{"formula": "SnNi₅Ce", "sg": "P6₃/mmc, No. 194", "xc": "r2SCAN meta-GGA", "electric field gradient Vzz at Sn [×10²¹ V/m²]": -10.6, "electric field gradient asymmetry η at the tin nucleus": 0.00}
{"formula": "NpRb₂CsF₈", "sg": "I4̄m2, No. 119", "xc": "r2SCAN+U", "electric field gradient Vzz at Cs [×10²¹ V/m²]": -7.79, "electric field gradient asymmetry η at the cesium nucleus": 0.00, "magnitude of the Cs quadrupole coupling constant [MHz]": 0.646, "highest Cs NQR frequency [MHz]": 0.138, "electric field gradient Vzz at F [×10²¹ V/m²]": 7.12, "electric field gradient asymmetry η at the fluorine nucleus": 0.19}
{"formula": "TiHfP", "sg": "Pnma, No. 62", "xc": "r2SCAN meta-GGA", "electric field gradient Vzz at Hf [×10²¹ V/m²]": -3.55, "electric field gradient asymmetry η at the hafnium nucleus": 0.94, "magnitude of the Hf quadrupole coupling constant [MHz]": 289, "highest Hf NQR frequency [MHz]": 56.0, "electric field gradient Vzz at Ti [×10²¹ V/m²]": -1.30, "electric field gradient asymmetry η at the titanium nucleus": 0.12}
{"formula": "Sn₂Ni₄Y", "sg": "I4/mcm, No. 140", "xc": "r2SCAN meta-GGA", "electric field gradient Vzz at Sn [×10²¹ V/m²]": 10.4, "electric field gradient asymmetry η at the tin nucleus": 0.31}
{"formula": "Pd₃BBi", "sg": "Pm3̄m, No. 221", "xc": "r2SCAN meta-GGA", "electric field gradient Vzz at Pd [×10²¹ V/m²]": -2.10, "electric field gradient asymmetry η at the palladium nucleus": 0.00, "magnitude of the Pd quadrupole coupling constant [MHz]": 33.6, "highest Pd NQR frequency [MHz]": 10.1, "electric field gradient Vzz at B [×10²¹ V/m²]": 0.00, "electric field gradient Vzz at Bi [×10²¹ V/m²]": 0.00}
{"formula": "C₁₂H₉BrO", "sg": "Cc, No. 9", "xc": "r2SCAN+rVV10", "electric field gradient Vzz at O [×10²¹ V/m²]": 17.6, "electric field gradient asymmetry η at the oxygen nucleus": 0.63, "magnitude of the O quadrupole coupling constant [MHz]": 10.9, "highest O NQR frequency [MHz]": 3.06, "electric field gradient Vzz at Br [×10²¹ V/m²]": 73.9, "electric field gradient asymmetry η at the bromine nucleus": 0.09}
{"formula": "monoclinic double perovskite TaLuSr₂O₆", "xc": "r2SCAN meta-GGA", "electric field gradient Vzz at Sr [×10²¹ V/m²]": -4.48, "electric field gradient asymmetry η at the strontium nucleus": 0.44, "magnitude of the Sr quadrupole coupling constant [MHz]": 33.0, "highest Sr NQR frequency [MHz]": 5.42, "electric field gradient Vzz at Lu [×10²¹ V/m²]": 2.59, "electric field gradient asymmetry η at the lutetium nucleus": 0.15}
{"formula": "K3AgMo2O8", "sg": "P-3m1", "xc": "r2SCAN meta-GGA", "electric field gradient Vzz at Ag [×10²¹ V/m²]": -5.28, "electric field gradient asymmetry η at the silver nucleus": 0.00, "electric field gradient Vzz at Mo [×10²¹ V/m²]": -5.38, "electric field gradient asymmetry η at the molybdenum nucleus": 0.00, "magnitude of the Mo quadrupole coupling constant [MHz]": 2.86, "highest Mo NQR frequency [MHz]": 0.859}
{"formula": "TiCr₂Na₂Te₆", "sg": "C2/m, No. 12", "xc": "r2SCAN+rVV10", "electric field gradient Vzz at Na [×10²¹ V/m²]": -0.20, "electric field gradient asymmetry η at the sodium nucleus": 0.08, "magnitude of the Na quadrupole coupling constant [MHz]": 0.511, "highest Na NQR frequency [MHz]": 0.256, "electric field gradient Vzz at Cr [×10²¹ V/m²]": 0.43, "electric field gradient asymmetry η at the chromium nucleus": 0.80}
{"formula": "AgCo₆Y₁₂", "sg": "Im3̄, No. 204", "xc": "r2SCAN meta-GGA", "electric field gradient Vzz at Ag [×10²¹ V/m²]": 0.00}
{"formula": "Np₂Na₂O₇", "sg": "P2₁/c, No. 14", "xc": "r2SCAN+U", "electric field gradient Vzz at Na [×10²¹ V/m²]": 0.70, "electric field gradient asymmetry η at the sodium nucleus": 0.38, "magnitude of the Na quadrupole coupling constant [MHz]": 1.75, "highest Na NQR frequency [MHz]": 0.897}
{"formula": "CaCu2GaS4", "sg": "I-42m", "xc": "r2SCAN meta-GGA", "electric field gradient Vzz at S [×10²¹ V/m²]": -8.47, "electric field gradient asymmetry η at the sulfur nucleus": 0.05, "magnitude of the S quadrupole coupling constant [MHz]": 14.2, "highest S NQR frequency [MHz]": 7.11}